Within r²SCAN, La3Zn4Ga2 in C2/m is found to have a magnetisation of 0.063 T and a spin polarisation at Fermi level of 27 %.

C2H6Hg in P21/c (sheared by +1.12% between the [001] and [010] axes) was studied in r2SCAN+D3(BJ), where its mean electron mass equals 0.79 electron masses.

LaSi5 in C2/m was studied in r²SCAN, where its colour CIELAB (L*) equals 75, its colour CIELAB (a*) equals -1, its colour CIELAB (b*) equals 0.00 and its colour CIELAB (C*) equals 1.

Within r²SCAN, the Ba-Sr-Ca compound BaSr6Ca5 in Immm is found to have a plasma frequency of 2.44 eV, a rms Fermi velocity of 3.34 ×10⁵ m/s, a resistivity times mean free path of 30.5 ×10⁻¹⁶ Ω m², a lowest plasma frequency of 2.37 eV, a highest plasma frequency of 2.52 eV and a resistivity times mean free path along best axis of 29.5 ×10⁻¹⁶ Ω m².